* ordered LaIn0.8Al0.2 [P4/mmm, #123]: r2SCAN indium 5p occupation number per atom 1.9, normalized first moment of the occupied In 5p projected density of states about EF -1.46 eV, aluminum 3p occupation number per atom 1.9, normalized first moment of the occupied Al 3p projected density of states about EF -1.53 eV
* ordered ZrPtSn0.5Ge0.5 [Pm, #6]: r2SCAN formation energy relative to the convex hull 14 meV atom⁻¹, E_coh 6.10 eV atom⁻¹, density 10.26 g cm⁻³, ΔEf with SOC -1.120 eV atom⁻¹